First-principles data

| Crystal | Space group | System | Method | Result |
|---|---|---|---|---|
| Ti4Co3IrAs4 | P-43m | - | mBJ | absorption edge at α = 10 μm⁻¹ 1.963 eV; reflectance (589 nm) 55.73 %; index of refraction n for 589 nm light 6.676; k (589 nm) 1.183; index of refraction n for 193 nm light 1.714; k (193 nm) 2.328 |
| CaMn2As2 | P-3m1, no. 164 | start: HSE06 | G0W0 from HSE06 | bandgap from single-shot GW on top of HSE06 1.30 eV; minimum spin-conserving direct band gap (HSE06+G0W0) 2.27 eV; spin splitting of the conduction band edge (HSE06+G0W0) 0.00 eV; exchange splitting of the valence band maximum from G0W0 on top of HSE06 0.00 eV |